| Crystal | Symmetry | Functional | Result |
|---|---|---|---|
| hexagonal O3PbTi | No. 194 | DFT-PBEsol | unit cell volume (Z = 6) 373.7 Å³ |
| tetragonal Ag4O5S | No. 87 | SG4 | unit cell volume (Z = 2) 231.9 Å³; volume per atom 11.59 Å³ |
| tetragonal O4SiSn | No. 82 | DFT-HSE06 | unit cell volume 221.0 Å³; number of formula units Z 2; volume per atom 18.42 Å³ |
| tetragonal As2Cu2Sr | No. 139 | PET-OMAD-S (machine-learned potential) | cell volume 184.4 Å³; number of formula units Z 2; volume per atom 18.44 Å³ |
| CuPd3O6 | Cmmm | r2SCAN+U | volume of the unit cell 218.6 Å³; number of atoms in the cell 20; volume per atom 10.93 Å³ |
| trigonal Ag4Co3Cu8Ni | No. 156 | PET-OMat-S (machine-learned potential) | cell volume (Z = 1) 211.3 Å³ |
| tetragonal Br2Cl2Cs2Mg | No. 139 | DFT-HSE06 | volume of the conventional unit cell (14 atoms) 479.4 Å³; volume per atom 34.24 Å³ |
| monoclinic Cs3CuFeO4 | No. 15 | DFT-r2SCAN | volume of the conventional unit cell (Z = 4) 740.5 Å³; volume per atom 20.57 Å³ |
| monoclinic As3Ga2In2Sb | No. 8 | DFT (LDA) | unit cell volume 418.9 Å³; number of atoms in the cell 16 |
| Td-MoTe2 | - | r2SCAN+rVV10 | cell volume 312.6 Å³; number of formula units Z 4; volume per atom 26.05 Å³ |
| Co2FeAl | Fm-3m | SevenNet-0 (machine-learned potential) | unit cell volume (16 atoms) 185.6 Å³ |
| orthorhombic Ag2GeSTe2 | No. 36 | DFT-r2SCAN | unit-cell volume 671.0 Å³; number of atoms in the cell 24 |
| Cd6S5Se | P3m1 | DFT-PBEsol | cell volume V 301.8 Å³; number of atoms in the cell 12 |
| tetragonal CrNi4 | No. 87 | MEAM (force field) | unit cell volume (10 atoms) 110.8 Å³ |
| TaS | P63/mmc | DFT (LDA) | volume of the conventional unit cell (4 atoms) 58.72 Å³ |
| monoclinic Al2Ga3P5 | No. 8 | PET-OMAD-S (machine-learned potential) | cell volume 405.1 Å³; number of formula units Z 2 |
| AlCNb2 MAX phase | No. 194 | PET-OMAD-S (machine-learned potential) | unit-cell volume (Z = 2) 114.7 Å³ |
| orthorhombic Hg2K2MgS4 | No. 72 | r2SCAN+rVV10 | cell volume (36 atoms) 913.7 Å³ |
| tetragonal CuScZr4 | No. 123 | r2SCAN+SOC | unit cell volume 129.0 Å³; number of atoms in the cell 6 |
| orthorhombic InScSe3 | No. 36 | r2SCAN+D3(BJ) | volume of the unit cell 510.2 Å³; number of formula units Z 4; volume per atom 25.51 Å³ |
| double perovskite Ba2MnMoO6 | - | r2SCAN+U | unit cell volume (Z = 4) 551.6 Å³; volume per atom 13.79 Å³ |
| ZnSiBi2 | P3m1 | DFT-PBE | cell volume 127.9 Å³; number of formula units Z 1 |
| monoclinic CuGe8Rh7 | No. 6 | DFT-r2SCAN | conventional cell volume 241.9 Å³; number of atoms in the cell 16; volume per atom 15.12 Å³ |
| tetragonal AsMnNdO | No. 129 | DFT-r2SCAN | unit cell volume (Z = 2) 148.2 Å³ |
| In4As3Bi | Amm2 | r2SCAN+D3(BJ)+SOC | unit cell volume (Z = 2) 486.2 Å³; volume per atom 30.39 Å³ |
| K4Nb2S11 | Pca21 | BLYP | volume of the unit cell (Z = 4) 2045 Å³ |
| tetragonal ClOSb | No. 129 | r2SCAN+D4 | unit cell volume 106.2 Å³; number of atoms in the cell 6 |
| trigonal LaMgNi2P2 | No. 164 | DFT-HSE06 | cell volume (Z = 1) 94.95 Å³ |
| tetragonal Ba2BiLaO6 | No. 87 | DFT-HSE06 | conventional cell volume (20 atoms) 337.4 Å³ |
| FePtNi2 | Pmmm | DFT-PBE | unit-cell volume 49.93 Å³; number of formula units Z 1 |
| YCuO3 | Pnma | SCAN | cell volume V (Z = 4) 224.0 Å³ |
| tetragonal Ca2N2Zn | No. 139 | DFT-r2SCAN | volume of the unit cell 159.5 Å³; number of formula units Z 2 |